Calculated properties

At the DFT-r2SCAN level, SrPd$_2$Zn$_9$ [I4$_1$/amd] shows an interband ε2 (0.5 eV) of 164, an interband ε2 (0.75 eV) of 78, an interband ε2 (1 eV) of 42, an interband ε2 (1.25 eV) of 29, an interband ε2 (1.5 eV) of 23 and an interband ε2 (2 eV) of 17.
At the DFT-r2SCAN level, L12 VRh$_3$ shows an interband ε2 (0.5 eV) of 38, an interband ε2 (0.75 eV) of 60, an interband ε2 (1 eV) of 93, an interband ε2 (1.25 eV) of 82, an interband ε2 (1.5 eV) of 69 and an interband ε2 (2 eV) of 76.
According to r2SCAN+rVV10, TlPdSe [C2/m] has an interband ε2 (3 eV) of 11 and an interband ε2 (5 eV) of 6.2.
According to DFT-r2SCAN, HfPd5Si [P4/mmm] has an interband ε2 (0.5 eV) of 8.0, an interband ε2 (0.75 eV) of 15, an interband ε2 (1 eV) of 18, an interband ε2 (1.25 eV) of 23, an interband ε2 (1.5 eV) of 25 and an interband ε2 (2 eV) of 32.
At the DFT-r2SCAN level, Ca$_3$Pd$_4$Sb$_4$ [Immm] shows an interband ε2 (3 eV) of 12 and an interband ε2 (5 eV) of 5.9.
According to DFT-r2SCAN, W$_7$Cr [R$\bar{3}$m] has an interband ε2 (3 eV) of 21 and an interband ε2 (5 eV) of 21.
According to DFT-r2SCAN, V$_4$AlC$_2$As [P$\bar{6}$m2] has an interband ε2 (3 eV) of 14 and an interband ε2 (5 eV) of 15.
According to DFT-r2SCAN, Pa$_3$Pd$_2$Si$_4$ [C2/m] has an interband ε2 (0.5 eV) of 70, an interband ε2 (0.75 eV) of 39, an interband ε2 (1 eV) of 34, an interband ε2 (1.25 eV) of 28, an interband ε2 (1.5 eV) of 25 and an interband ε2 (2 eV) of 22.
According to DFT-r2SCAN, Ca$_5$AgAu$_4$ [P4/mmm] has an interband ε2 (3 eV) of 5.4 and an interband ε2 (5 eV) of 5.6.
According to DFT-r2SCAN, Mg$_6$IrAu$_5$ [Cmmm] has an interband ε2 (0.5 eV) of 94, an interband ε2 (0.75 eV) of 54, an interband ε2 (1 eV) of 36, an interband ε2 (1.25 eV) of 28, an interband ε2 (1.5 eV) of 29 and an interband ε2 (2 eV) of 15.
According to DFT-r2SCAN, Ta$_{12}$Sn$_3$As [Pmmm] has an interband ε2 (3 eV) of 18 and an interband ε2 (5 eV) of 13.
According to DFT-r2SCAN, AgAl$_2$ [P$\bar{3}$m1] has an interband ε2 (3 eV) of 12 and an interband ε2 (5 eV) of 2.4.
According to DFT-r2SCAN, YAsS [Pnma] has an interband ε2 (0.5 eV) of 21, an interband ε2 (0.75 eV) of 23, an interband ε2 (1 eV) of 20, an interband ε2 (1.25 eV) of 17, an interband ε2 (1.5 eV) of 17 and an interband ε2 (2 eV) of 17.
At the DFT-r2SCAN level, Mg2IrCu [Fm-3m] shows an interband ε2 (0.5 eV) of 85, an interband ε2 (0.75 eV) of 45, an interband ε2 (1 eV) of 31, an interband ε2 (1.25 eV) of 27, an interband ε2 (1.5 eV) of 18 and an interband ε2 (2 eV) of 14.
According to DFT-r2SCAN, Ba$_2$PdCuAl$_4$ [Amm2] has an interband ε2 (0.5 eV) of 54, an interband ε2 (0.75 eV) of 43, an interband ε2 (1 eV) of 26, an interband ε2 (1.25 eV) of 17, an interband ε2 (1.5 eV) of 13 and an interband ε2 (2 eV) of 11.
At the DFT-r2SCAN level, BaPd$_6$As$_4$ [P$\bar{6}$m2] shows an interband ε2 (3 eV) of 10 and an interband ε2 (5 eV) of 7.3.
At the DFT-r2SCAN level, Ca$_5$Zn$_4$Al [P4/mmm] shows an interband ε2 (0.5 eV) of 42, an interband ε2 (0.75 eV) of 17, an interband ε2 (1 eV) of 8.2, an interband ε2 (1.25 eV) of 5.7, an interband ε2 (1.5 eV) of 5.1 and an interband ε2 (2 eV) of 11.
According to DFT-r2SCAN, Y$_2$Mo$_2$Si$_2$C [C2/m] has an interband ε2 (0.5 eV) of 40, an interband ε2 (0.75 eV) of 31, an interband ε2 (1 eV) of 29, an interband ε2 (1.25 eV) of 26, an interband ε2 (1.5 eV) of 22 and an interband ε2 (2 eV) of 20.
At the DFT-r2SCAN level, Ti$_6$NiC$_4$ [Cmcm] shows an interband ε2 (3 eV) of 16 and an interband ε2 (5 eV) of 10.
According to DFT-r2SCAN, CaAu$_4$Si [Cmcm] has an interband ε2 (3 eV) of 7.8 and an interband ε2 (5 eV) of 5.7.
According to DFT-r2SCAN, MgTiPt4Zn2 [P4/mmm] has an interband ε2 (0.5 eV) of 44, an interband ε2 (0.75 eV) of 46, an interband ε2 (1 eV) of 32, an interband ε2 (1.25 eV) of 26, an interband ε2 (1.5 eV) of 21 and an interband ε2 (2 eV) of 17.
At the DFT-r2SCAN level, Cu$_4$Au$_3$Ga$_2$ [C2/m] shows an interband ε2 (0.5 eV) of 125, an interband ε2 (0.75 eV) of 61, an interband ε2 (1 eV) of 36, an interband ε2 (1.25 eV) of 24, an interband ε2 (1.5 eV) of 17 and an interband ε2 (2 eV) of 12.
According to DFT-r2SCAN, Ru$_3$Rh [Pmm2] has an interband ε2 (3 eV) of 33 and an interband ε2 (5 eV) of 7.8.
At the DFT-r2SCAN level, ScTiFeCo [F$\bar{4}$3m] shows an interband ε2 (0.5 eV) of 23, an interband ε2 (0.75 eV) of 33, an interband ε2 (1 eV) of 35, an interband ε2 (1.25 eV) of 32, an interband ε2 (1.5 eV) of 26 and an interband ε2 (2 eV) of 22.